DFT results

Calculations on NaEuPt2P2 in P63/mmc, no. 194 with r2SCAN yield a band centre from the Fermi level (filled shells, P 3p) of -3.76 eV. Calculations on UOs4P12 in Im-3, no. 204 with r2SCAN yield a band centre from the Fermi level (filled shells, P 3p) of -4.35 eV. Calculations on CuInTiSe3 in P21/m, no. 11 with r2SCAN yield a band centre from the Fermi level (filled shells, Ti 3d) of -3.01 eV, an electrons per atom (filled shells, Se 4p) of 4.6 and a band centre from the Fermi level (filled shells, Se 4p) of -3.62 eV.